With rev-vdW-DF2, we obtain for GaAgSeTe (Cm, monoclinic) a cell volume V of 184.5 Å³ and a number of formula units Z of 2.
Calculations on CuAc₂O₄ (I4/mmm, tetragonal) with HSE yield a cell volume V of 202.9 Å³ and a number of atoms in the cell of 14.
With HSE, we obtain for TiPt (P2₁3, cubic) a cell volume V of 128.3 Å³ and a number of atoms in the cell of 8.
Calculations on Pt₉Rh₃Y₄ (R-3, rhombohedral) with r²SCAN yield a cell volume V (hexagonal axes) of 2592 Å³ and a number of formula units Z of 9.
Calculations on Na₃IO₄ (Pmn2₁, orthorhombic) with r²SCAN yield a cell volume V of 216.2 Å³ and a number of formula units Z of 2.
Calculations on ZnBa₂Ge (Fm-3m, cubic) with SevenNet-0 (machine-learned potential) yield a cell volume V (16 atoms) of 541.4 Å³ and a volume per atom of 33.84 Å³.
Calculations on Ag2ZnGeSe2Te2 (C2) with BEEF-vdW yield a cell volume V (16 atoms) of 469.6 Å³.
Calculations on GeNBr (Pca21) with HSE yield a cell volume V (Z = 4) of 272.9 Å³.
Calculations on Al₆CuAg (P4/mmm, tetragonal) with r²SCAN yield a cell volume V of 124.5 Å³, a number of atoms in the cell of 8 and a volume per atom of 15.56 Å³.
With HSE, we obtain for ZnAlPSe (R3m) a cell volume V (hexagonal axes, Z = 3) of 259.9 Å³.
Calculations on ZrInFeS₃ (Cmcm, orthorhombic) with r²SCAN yield a cell volume V of 513.4 Å³ and a number of atoms in the cell of 24.
With r²SCAN, we obtain for calcium peroxide (CaO₂) (C2/c, monoclinic) a cell volume V of 147.7 Å³ and a number of formula units Z of 4.